According to r2SCAN, Li$_{3}$Ga [Fm-3m] (lattice fixed to that of Li$_{3}$Au) (remark: doubtful: two programs disagree under PBEsol) has an electron-phonon coupling constant λ of 0.596.
According to r2SCAN, MgY$_{3}$O [Pmmm] has an electron-phonon coupling constant λ of 0.412 and an electrons' mean free path at 300 K of 4.662 nm.
According to r2SCAN, RuCuAl$_{2}$ [Fm-3m] has an electron-phonon coupling constant λ of 0.355 and an electrons' mean free path at 300 K of 9.763 nm.
At the r2SCAN level, TaVGe [Fmmm] shows an electron-phonon coupling constant λ of 0.925 and an electrons' mean free path at 300 K of 1.778 nm.